| Crystal | Space group | Case | Method | Remark | Result |
|---|---|---|---|---|---|
| RhFe4Cr | F-43m | under biaxial strain of +0.75% in the (001) plane | PBEsol+DMFT | - | largest persistent d-electron local moment in the paramagnet 1.492 μ_B; maximum instantaneous local moment of a d shell 2.671 μ_B; ratio of the quasiparticle effective mass to the band mass 2.885 |
| PbCs2GeCl6 | Fm-3m | - | r2SCAN+rVV10 | - | formation energy -1.7 eV per atom |
| Zr6CN2 | P-31m | - | DFT-r2SCAN | - | local magnetic moment on Zr 0.10 μ_B; local magnetic moment on C 0.03 μ_B |
| TiRhIrPt | Pmmm | - | DFT-r2SCAN | - | small-sphere absorption in water over the 400–700 nm range 5.7 μm²/μm³; small-sphere absorption in water over the 700–1350 nm range 2.6 μm²/μm³ |
| Rb2AgLuF6 | I4/m | - | DFT-r2SCAN | - | elastic stiffness constant C16 -2.1 GPa |
| Tb2PmK3Se6 | C2/m | - | r2SCAN+rVV10 | - | effective hole mass parallel to a 0.51 m_e; effective hole mass parallel to b 0.51 m_e; out-of-plane hole effective mass (⊥ ab) 2.8 m_e |
| PtIn12V3O28 | P1 | - | DFT-r2SCAN | - | mean atomic volume 12 Å3/atom |
| RhGaCuS4 | P4_122 | - | DFT-HSE06 | - | calculated electronic band gap 0.0 eV |
| AlCoFeB2 | Amm2 | - | DFT-r2SCAN | - | local magnetic moment on Fe 1.48 μ_B; local magnetic moment on Co 0.73 μ_B |
| Co7Ni3 | Amm2 | - | DFT-PBEsol | - | volumetric mass density 9.40 g cm⁻³; formation energy with respect to competing phases 30 meV per atom; Fermi-level density of states 1.05 per eV per atom |
| (1 3 0)-oriented Ni2Hf3Si3 surface | Cmcm | spin-unpolarized | DFT (LDA) | - | specific surface energy 2.3 J m-2 |
| Th4Os2Br3 | P-3m1 | - | r2SCAN+rVV10 | - | formation energy -1.1 eV per atom |
| AlMnCrNb | F-43m | - | DFT-r2SCAN | - | interband imaginary permittivity ε″ at 0.5 eV 41; interband imaginary permittivity ε″ at 0.75 eV 29; interband imaginary permittivity ε″ at 1 eV 22; interband imaginary permittivity ε″ at 1.25 eV 29; interband imaginary permittivity ε″ at 1.5 eV 29; interband imaginary permittivity ε″ at 2 eV 30 |
| BiOCl (bismuth(III) oxychloride) | P4/ncc | scheme: MBD-FI, parts: layers | HSE06+TS (on r2SCAN+rVV10's structures) | - | HSE06 exfoliation energy E_exf with TS dispersion correction 9.9 meV Å⁻² |
| PbNiY | Pnma | - | DFT-r2SCAN | - | one-dimensional rms displacement of Y atoms at 0 K 0.042 Å; one-dimensional rms displacement of Ni atoms at 0 K 0.049 Å; one-dimensional rms displacement of Pb atoms at 0 K 0.033 Å |
| NbTa3Li4O12 | R3 | - | DFT-r2SCAN | signs depend on the cell's orientation | piezoelectric coefficient d11 0.2 pC/N; piezoelectric coefficient d14 0.3 pC/N; piezoelectric coefficient d15 -38.7 pC/N; piezoelectric coefficient d22 13.0 pC/N; piezoelectric coefficient d31 1.5 pC/N; piezoelectric coefficient d33 -7.3 pC/N |
| Zn2Au2LaCd | P-3m1 | +2.25% strain applied along the [11-20] axis | mBEEF | - | mean density of states in a window of roughly ±0.2 eV centred on EF 0.508 states/eV per atom |
| Sn4Ir3NiBa2 | P-4m2 | - | DFT-r2SCAN | - | plasma frequency ωp 3.41 eV; root mean square (RMS) electron velocity on the Fermi surface 3.76 ×10⁵ m/s; resistivity–mean free path product (ρλ) 17.4 ×10⁻¹⁶ Ω m²; ħω_p,min 1.63 eV; maximum plasma frequency 4.02 eV; figure of merit ρλ along the optimal transport axis 12.6 ×10⁻¹⁶ Ω m² |
| Mn2ScB6 | Immm | - | DFT-r2SCAN | - | avg. Bader charge (Sc) 1.66 e; avg. Bader charge (Mn) 0.73 e; avg. Bader charge (B) -0.52 e |
| GaInZnTeS3 | P1 | - | r2SCAN+rVV10 and r2SCAN | - | highest thickness-shear piezoelectric coupling K² 2.6 %; max. e31,f (clamped film) 0.28 C/m²; maximum energy harvesting figure of merit 0.86 GPa |
| ZnNa2Ge2S6 | Cc | - | DFT-r2SCAN | - | static dielectric constant κ 8 |
| C7H4BrNO3 | P2_1/c | - | r2SCAN+rVV10 | - | average atomic basin volume of carbon from Bader analysis 9.9 Å3; average atomic basin volume of hydrogen from Bader analysis 5.6 Å3; average atomic basin volume of oxygen from Bader analysis 16.6 Å3; average atomic basin volume of nitrogen from Bader analysis 7.3 Å3; average atomic basin volume of bromine from Bader analysis 31.7 Å3 |
| CrSmGe3 | P6_3/mmc | - | DFT-r2SCAN | - | plasma frequency ωp 2.19 eV; root mean square (RMS) electron velocity on the Fermi surface 4.09 ×10⁵ m/s; resistivity–mean free path product (ρλ) 44.9 ×10⁻¹⁶ Ω m²; ħω_p,min 1.34 eV; maximum plasma frequency 2.52 eV; figure of merit ρλ along the optimal transport axis 34.8 ×10⁻¹⁶ Ω m² |
| Ni2PtMo | I-4m2 | - | DFT-PBEsol | - | mean atomic volume 13 Å3/atom |